titanium iron platinum antimonide Ti2FePtSb2 [I-42d, tetragonal] by DFT-r2SCAN (remark: signs depend on the cell's orientation) => d14 coefficient for second-harmonic generation -15.2 pm/V
CAs2O5 [P1, triclinic] by DFT-r2SCAN (remark: signs depend on the cell's orientation) => d13 coefficient for second-harmonic generation -0.93 pm/V, d14 coefficient for second-harmonic generation 0.82 pm/V, d33 coefficient for second-harmonic generation 0.33 pm/V, d23 coefficient for second-harmonic generation 0.05 pm/V